1. BiSc2SbO8 [Cmmm]: r2SCAN second-order elastic constant C11 433 GPa, second-order elastic constant C12 11.5 GPa, second-order elastic constant C13 139 GPa, second-order elastic constant C22 314 GPa, second-order elastic constant C23 112 GPa, second-order elastic constant C33 379 GPa
2. ZnMnSi2O6 [C2/c]: r2SCAN+U second-order elastic constant C11 133 GPa, second-order elastic constant C12 62.9 GPa, second-order elastic constant C13 60.5 GPa, second-order elastic constant C22 134 GPa, second-order elastic constant C23 87.7 GPa, second-order elastic constant C33 289 GPa
3. SrCaZn2 [Amm2]: r2SCAN second-order elastic constant C44 19.9 GPa, second-order elastic constant C55 15.5 GPa, second-order elastic constant C66 19.8 GPa
4. Ti5Si2Sb2 [Cmce]: r2SCAN second-order elastic constant C11 210 GPa, second-order elastic constant C12 86.6 GPa, second-order elastic constant C13 75.4 GPa, second-order elastic constant C22 232 GPa, second-order elastic constant C23 51.2 GPa, second-order elastic constant C33 232 GPa
5. La4IrAsSe2 [P2/m]: r2SCAN+rVV10 second-order elastic constant C46 -5.9 GPa
6. Ca2Pd(PO4)2 [C2/m]: r2SCAN (remark: elastically unstable) second-order elastic constant C44 -20.8 GPa, second-order elastic constant C55 33.0 GPa, second-order elastic constant C66 21.4 GPa, second-order elastic constant C15 -7.9 GPa, second-order elastic constant C25 8.7 GPa, second-order elastic constant C35 -6.3 GPa
7. C12H10Br2 [C2/c]: r2SCAN+rVV10 second-order elastic constant C11 43.0 GPa, second-order elastic constant C12 2.8 GPa, second-order elastic constant C13 6.0 GPa, second-order elastic constant C22 17.6 GPa, second-order elastic constant C23 10.3 GPa, second-order elastic constant C33 21.8 GPa
8. RuZn15 [P-6m2]: r2SCAN second-order elastic constant C11 162 GPa, second-order elastic constant C12 75.1 GPa, second-order elastic constant C13 80.4 GPa, second-order elastic constant C33 177 GPa, second-order elastic constant C44 42.9 GPa